First-principles data

orthorhombic anhydrous magnesium sulfate (Cmcm, orthorhombic) (at 7.5 GPa) was studied in r2SCAN, where its largest S–ligand distance in the first coordination shell equals 1.488 Å and its (V − V_0)/V_0 equals -7.945 %.